Calculated properties

r²SCAN gives chalcopyrite zinc germanium diphosphide a volume of the conventional unit cell (Z = 4) of 317.9 Å³ and a volume per atom of 19.87 Å³.
LDA predicts that Cs₂Na₃LiAs₂ (Pm, monoclinic) has a volume of the conventional unit cell of 237.1 Å³ and a number of atoms in the cell of 8.